Simulation summary

Task: estimate the DFT-PBEsol result for Pd5NiSi3 (I-4m2) (-1.5% uniaxial strain along [100]).
Answer: calculated VBM–CBM gap 0.00 eV

Task: estimate the r²SCAN+rVV10 result for BiCaSe2F (P4/nmm) (at 300 K).
Answer: median v_g (heat carriers, lowest-κ direction) 1.3 km s⁻¹ and median relaxation time of heat-carrying phonons along the lowest-κ direction 13 ps

Q: What does r²SCAN+U give for ludwigite-type Ni2AlO5B?
A: The B quadrupolar coupling constant C_Q (absolute value) is 2.61 MHz and the highest NQR transition frequency for B is 1.31 MHz.

Q: What does optB86b-vdW give for manganese tetraboride (MnB4) (P21/c)?
A: The E_f is -0.31 eV atom⁻¹.

Task: estimate the DFT (r2SCAN) result for VK2S2F (P-3m1).
Answer: V-site V_zz -7.17 ×10²¹ V/m², EFG asymmetry parameter η at the V site 0.31, V quadrupolar coupling constant C_Q (absolute value) 9.02 MHz, highest NQR transition frequency for V 1.91 MHz, F-site V_zz -0.20 ×10²¹ V/m² and EFG asymmetry parameter η at the F site 0.57

Task: estimate the hybrid DFT (HSE06) result for Nb2As (I4/mmm) (remark: without LO-TO splitting).
Answer: highest optical phonon frequency at Γ 310 cm⁻¹

Q: What does hybrid DFT (HSE06) give for Cr2PmNaO8 (I-4m2) (remark: 4f levels left out)?
A: The calculated VBM–CBM gap is 3.58 eV.

Q: What does hybrid DFT (HSE06) give for Ga2Al3N4As (R3m)?
A: The atomic volume is 13.3 A^3/atom.

Q: What does r²SCAN+U give for CoRaO3 (P63/mmc)?
A: The occupation n_3d per Co atom is 6.9, the centre of gravity of the occupied Co 3d states with respect to the top of the valence band is -3.80 eV, the occupation n_2p per O atom is 5.0 and the centre of gravity of the occupied O 2p states with respect to the top of the valence band is -2.65 eV.

Q: What does DFT (r2SCAN) give for CaAg2PuS4 (I-4m2)?
A: The μ_Pu is 4.29 μB.

Task: estimate the r²SCAN+U result for Mn3MgCu2O8 (P4332).
Answer: E_f -1.81 eV atom⁻¹

Q: What does DFT (r2SCAN) give for Zn2Sr2O2TeSe (P3m1)?
A: The Te-site V_zz is -1.37 ×10²¹ V/m², the EFG asymmetry parameter η at the Te site is 0.00, the Se-site V_zz is -11.7 ×10²¹ V/m² and the EFG asymmetry parameter η at the Se site is 0.00.

Q: What does hybrid DFT (HSE06) give for a Ti-for-Al substitution complexed with the H interstitial in alpha-aluminum(III) oxide (R-3c)?
A: The total spin moment for q = +2 is 0 μB, the total spin moment for q = +1 is 1 μB, the total spin moment for q = 0 is 0 μB, the total spin moment for q = -1 is 1 μB and the total spin moment for q = -2 is 2 μB.

Q: What does DFT (r2SCAN) give for Pd5V3 (Cmmm)?
A: The orbital-resolved DOS at E_F for V 3d (eV⁻¹ per V atom) is 1.62 and the orbital-resolved DOS at E_F for Pd 4d (eV⁻¹ per Pd atom) is 0.43.

Task: estimate the DFT (r2SCAN) result for Ru2Ba5O9Cl2 (P63/mmc).
Answer: energy above the hull (EAH) 0.0 meV per atom, cohesion energy 5.24 eV atom⁻¹ and ρ_calc 4.96 g/cc

Task: estimate the DFT (r2SCAN) result for ZnPtCaGe2 (I-4m2).
Answer: density of states at the Fermi energy 0.31 per eV per atom